First-principles data

BaTi₂O₅ (Pnma), La_Ba by r²SCAN with HSE06 band edges (remark: further charges may be stable) → zero-phonon line (ZPL) for hole capture at q = 0 3.99 eV, lattice relaxation energy for hole capture by the 0 charge state 0.75 eV, average vibrational quantum for hole capture by a center of charge 0 79 meV, lower-bound Huang-Rhys factor for capture of a hole by the defect with charge 0 9.5, classical barrier ΔE_b for non-radiative hole capture in the 0 charge state 3.49 eV, luminescence band maximum for radiative capture of a hole by the defect with charge 0 3.24 eV
C₂₈H₂₈Br₂N₂O₁₂ (P1̄) by r²SCAN+rVV10 → mean Bader atomic volume of carbon 9.5 Å³, mean Bader atomic volume of hydrogen 4.1 Å³, mean Bader atomic volume of oxygen 18.0 Å³, mean Bader atomic volume of nitrogen 12.8 Å³, mean Bader atomic volume of bromine 33.0 Å³